## Y2Ru2Si [Immm], (001) surface
PET-MAD, on a structure that it relaxed and DFT didn't results
CO adsorption energy from relaxation with a machine-learned potential: -1.09 eV